DFT results

tetragonal K3Mo2O7 (I4/mmm) by r²SCAN+rVV10 => lowest of the three principal plasma energies 0.42 eV, plasma frequency anisotropy ωp,mid/ωp,max along the principal axes 1, flat-surface solar absorptance 67 %, visible light transmittance of a film 10 nm thick 94 %, −Re(ε)/Im(ε) at a wavelength of 633 nm 0.00, reflectance at 633 nm 10 %
cubic In4ON3 (P-43m) by r²SCAN+rVV10 => lowest of the three principal plasma energies 3.38 eV, plasma frequency anisotropy ωp,mid/ωp,max along the principal axes 1, flat-surface solar absorptance 67 %, visible light transmittance of a film 10 nm thick 96 %, −Re(ε)/Im(ε) at a wavelength of 633 nm 0.00, reflectance at 633 nm 5 %
tetragonal ScTi13N16 (P4/mmm) by DFT-r2SCAN => lowest of the three principal plasma energies 5.09 eV, plasma frequency anisotropy ωp,mid/ωp,max along the principal axes 1, flat-surface solar absorptance 51 %, visible light transmittance of a film 10 nm thick 42 %, −Re(ε)/Im(ε) at a wavelength of 633 nm 0.00, reflectance at 633 nm 28 %